orthorhombic Ba4 Nb14 O23 in No. 65; r²SCAN; ε<sub>2</sub> at 3 eV excluding the intraband (Drude) term 6.9; ε<sub>2</sub> at 5 eV excluding the intraband (Drude) term 7.1